First-principles data

* Ta2Mo2O11 (R-3m): r2SCAN+rVV10 shifted to the HSE06 gap refractive index in the long-wavelength limit 2.07, high-frequency dielectric constant 4.29, index of refraction n for 589 nm light 2.14, zero-frequency electronic birefringence Δn(0) 0.022, birefringence at a wavelength of 589 nm 0.023, Abbe coefficient 22
* Mg2NF (I41/amd): r²SCAN a-axis CTE at room temperature 13.3 ppm/K, thermal expansion coefficient along the b axis at room temperature 13.3 ppm/K, lattice thermal expansion coefficient (1/c)(dc/dT) at room temperature 5.5 ppm/K